When Br6 Hg1 K1 Mn1 (P-31c) is calculated with r2SCAN+U+rVV10, the energy above hull is 95 meV/atom, the states at Fermi level is 0.65 per eV per atom, the unenhanced Sommerfeld coefficient is 13.77 mJ/(mol K²), the density is 4.43 g/cm³ and the formation energy with spin-orbit coupling is -0.960 eV/atom. When Co1 Mn1 Ni1 Se3 (P2_1/m) is calculated with r2SCAN+rVV10, the energy above hull is 109 meV/atom, the cohesive energy is 4.01 eV/atom, the states at Fermi level is 0.37 per eV per atom, the unenhanced Sommerfeld coefficient is 5.22 mJ/(mol K²) and the density is 5.96 g/cm³.